Computed values

Task: estimate the r2SCAN result for a dilute Ta impurity in L12 AuCu3 (Pm-3m) (remark: it replaces Au).
Answer: solution energy E_sol at solute saturation 1.44 eV and change in volume on solute incorporation 1.3 Å³ per solute atom

Task: estimate the r2SCAN+rVV10 result for Ta2MoSe4Te2 (P3m1) (+4.5% biaxial strain in the (0001) plane).
Answer: atomic volume 25.8 Å3/atom

Task: estimate the r2SCAN result for Mn4ZrCaSi4 (P4/mmm).
Answer: DOS(EF) 0.36 per eV per atom

Q: What does r2SCAN+U give for Mn3SrO6 (Cc)?
A: The stiffness coefficient c44 is 58.1 GPa, the stiffness coefficient c55 is 55.6 GPa, the stiffness coefficient c66 is 28.6 GPa, the stiffness coefficient c15 is 14.0 GPa, the stiffness coefficient c25 is -2.6 GPa and the stiffness coefficient c35 is -0.7 GPa.